Calculated properties

Q: What does LDA give for CGe$_{3}$Pb$_{2}$ in #44?
A: The lowest optical-branch frequency at the BZ center (negative for an imaginary mode) is 24.14 cm⁻¹.

Q: What does r2SCAN + spin-orbit coupling give for p-type conduction in Se$_{4}$SnTe in #10 (remark: The undoped crystal's own electrons and holes change the coefficient by 10 μV/K or more up to 10²⁰ per cm³ at 300 K, up to 10²⁰ at 600 K and up to 10²¹ at 900 K, and the second set's often at heavier doping and lower temperature too. Those values hang on the overlap, and on giving electrons and holes the same relaxation time. r2SCAN can close a real gap. HSE06 gives these bands a gap of 0.22 eV)?
A: The peak thermoelectric power factor per relaxation time at 300 K is 26 ×10¹⁰ W/(m K² s), the peak thermoelectric power factor per relaxation time at 600 K is 58 ×10¹⁰ W/(m K² s) and the peak thermoelectric power factor per relaxation time at 900 K is 74 ×10¹⁰ W/(m K² s).